| Formula | Symmetry | Case | Method | Remark | Result | measured |
|---|---|---|---|---|---|---|
| NiPd2Zn | I4/mmm | - | r2SCAN meta-GGA | - | states at the Fermi level per eV per atom of its element (Ni 3d) 2.19; states at the Fermi level per eV per atom of its element (Pd 4d) 0.52; states at the Fermi level per eV per atom of its element (Zn 3d) 0.012 | - |
| Y3Au4Ga2 | C2/m | - | r2SCAN meta-GGA | - | mean Bader basin volume (Y) 15.3 Å³; mean Bader basin volume (Au) 26.8 Å³; mean Bader basin volume (Ga) 17.7 Å³ | - |
| Sc3Zr3Ni2 | Amm2 | - | BEEF-vdW | - | volume 20.2 Å³/atom | - |
| CuBe2AlS4 | I-4 | (103) surface | r2SCAN meta-GGA | - | surface energy 0.79 J/m2 | - |
| BiRh2Te2 | P63/mmc | - | r2SCAN+rVV10 | - | field gradient Vzz (Bi) 38.2 ×10²¹ V/m²; field gradient's asymmetry (Bi) 0.00; quadrupole coupling size (Bi) 390 MHz; highest NQR line (Bi) 65.0 MHz; field gradient Vzz (Rh) -1.56 ×10²¹ V/m²; field gradient's asymmetry (Rh) 0.00 | - |
| MgIrIn | Pmmm | 193Ir Mössbauer spectrum | r2SCAN meta-GGA | - | isomer shift against Ir metal (Ir) -0.46 mm/s | - |
| langasite-type Ba3Zn3(TeO6)(PO4)2 | - | temperature: 300 | Boltzmann equation in the hybrid HSE06 | - | mean lattice thermal conductivity at 300 K by the Boltzmann equation in HSE06 1.55 W/(m K); lattice thermal conductivity in its worst direction at 300 K by the Boltzmann equation in HSE06 1.24 W/(m K); ratio of the best direction's lattice thermal conductivity to the worst's at 300 K by the Boltzmann equation in HSE06 1.74; mean width of the phonons, as a share of their frequency, at 300 K by the Boltzmann equation in HSE06 4.59 %; share of the lattice thermal conductivity that is tunnelling between modes at 300 K by the Boltzmann equation in HSE06 22.29 % | - |
| FePdAl2 | P4/mmm | - | r2SCAN meta-GGA | - | shear modulus 95 GPa; Young's modulus 234 GPa | - |
| KSn2Se4 | Cm | - | r2SCAN+rVV10 | - | shear modulus 9.5 GPa; Young's modulus 24.5 GPa; Poisson ratio 0.29; density 4.35 g/cm³; hydrostatic bulk modulus 19.2 GPa; universal anisotropy index 1.4 | KSn2Se4 (monoclinic): density = 4.38 g/cm³ (single crystal, calculated from X-ray cell) |
| SrGeF6 (strontium hexafluorogermanate) | Fm-3m | mobile holes (h⁺) | r2SCAN with spin–orbit coupling | The holes are so heavy that they may hop rather than move in bands, which the calculation assumes | Seebeck coefficient at 600 K (doping 1e+18 per cm³) 902 μV/K; Seebeck coefficient at 600 K (doping 1e+19 per cm³) 703 μV/K; Seebeck coefficient at 600 K (doping 1e+20 per cm³) 505 μV/K; Seebeck coefficient at 600 K (doping 1e+21 per cm³) 306 μV/K | - |
| Na3Ta2BiO9 | P-3m1 | - | MACE-MPA-0 (machine-learned potential) | without LO-TO splitting | top optical phonon 881 cm-1 | - |
| SrSbAsO6 | P312 | +1.5% shear strain between [1-100] and [0001] | r2SCAN meta-GGA | - | mean distance to the nearest neighbour 1.939 Å; shortest distance from Sb to its first shell of neighbours 1.987 Å; longest distance from Sb to its first shell of neighbours 1.989 Å | - |
| Ba2La3S6 | C2/m | - | r2SCAN+rVV10 | - | band centre from the Fermi level (filled shells, S 3p) -3.95 eV | - |
| AgRuCl4 | P-1 | - | r2SCAN+rVV10 | - | electron mass within layers 2.8 m_e; electron density of states mass 4.6 m_e; effective density of conduction states at 300 K 2.5e+20 per cm³; distance to the next conduction band of its spin 1.16 eV; hole mass 3.0 m_e; hole mass within layers 2.0 m_e | - |
| Au2CuAl | C2/m | - | r2SCAN meta-GGA | - | absorption of a small sphere in water (400 to 700 nm) 21 μm²/μm³; absorption of a small sphere in water (700 to 1350 nm) 2.9 μm²/μm³ | - |
| m-hafnium oxide | - | hafnium-site magnesium complexed with hydrogen in an interstitial position (Mg_Hf–H_i) | HSE06 hybrid DFT | the host may rearrange around Mg_Hf–H_i(+1); the host may rearrange around Mg_Hf(+2) | binding energy (positive if they attract) (Fermi level at the host's own trapped hole's level) -0.09 eV | - |